Computed values

| compound | space group | functional | result |
|---|---|---|---|
| BSe | R3̄m, No. 166 | PET-OMAD-S+D3(BJ) (machine-learned potential) | unit cell volume (hexagonal axes) 181.6 Å³; number of atoms in the cell 12 |
| cubic Laves phase LuIr₂ | - | r2SCAN | cell volume V (Z = 8) 415.7 Å³ |